Simulation summary

Al₂SrS₄ (Cccm, No. 66) by r2SCAN → formation energy from the elements -1.69 eV atom⁻¹
Mg₅Sr (P6/mmm, No. 191) by r2SCAN → average volume per atom 27.9 Å³ per atom
Ni2In-type NiMnGe (112̄0) surface, film 4.1 angstroms in thickness by PBE → net spin moment 1.22 Bohr magnetons per atom
zinc-blende AlAs (F-43m) by TASK → electron band mass 0.31 m_0 [experimental value: electron mass 0.71 m_e (density-of-states, X minimum)]
Ti₄Li₃C (R3̄m, No. 166) by PBEsol → crystallographic density Dx 2.85 g/cm³, electronic density of states at the Fermi level N(EF) 0.83 per eV per atom
LaYGeI2 (R3m), sheet, 2 layers by PBE+D3(BJ) → cleavage energy 0.26 J m⁻²
Bi2ScAlO6 (R3) by PBEsol → unit cell dimension a 5.536 Å, c lattice constant 13.78 Å, crystallographic density Dx 7.978 g/cm³, mean nearest-neighbour (NN) spacing 2.019 Å, average distance d_avg from Bi to the 6 nearest atoms 2.405 Å
TiIrBi (F-43m) by r²SCAN+D4 → average volume per atom 20.3 Å³ per atom
Hf₃Se₅S (P31m, No. 157), sheet, 2L by rev-vdW-DF2 → cleavage energy 0.32 J m⁻²
AlAgSeS (I2₁2₁2₁, No. 24) by LDA → average volume per atom 21.7 Å³ per atom
ZnCdS₂ (P4̄m2, No. 115), at a pressure of 1 GPa by PBEsol → hole effective mass (harmonic mean over directions) 0.319 m_0
HAlO2 (Cmc21), sheet, 2 layers by PBE+D3 → cleavage energy 1.17 J m⁻²